Computed values

C10H8Cl4CuN2 [No. 2]
functional: r2SCAN+rVV10
cell volume: 622.0 Å³
number of formula units Z: 2

VMnFeAl [No. 216]
functional: r2SCAN
remark: doubtful
unit cell volume (16 atoms): 214.7 Å³

EuMg2As2 [No. 164]
functional: r2SCAN
cell volume V: 121.1 Å³
number of atoms in the cell: 5
volume per atom: 24.22 Å³

W [Im-3m]
functional: PBE
conventional cell volume (2 atoms): 32.37 Å³

Li8HfO6 [No. 148]
functional: PBE
unit-cell volume (hexagonal axes, 45 atoms): 415.0 Å³

YScO3 (yttrium scandate) [No. 194]
functional: r2SCAN
unit cell volume: 135.1 Å³
number of formula units Z: 2

Ti3Ge4Si2 [No. 21]
functional: PET-MAD-S 1.6 (machine-learned potential)
volume of the conventional unit cell (Z = 2): 272.7 Å³
volume per atom: 15.15 Å³

In4Ga2P3Sb3 [C2]
functional: PBEsol
cell volume (Z = 2): 661.4 Å³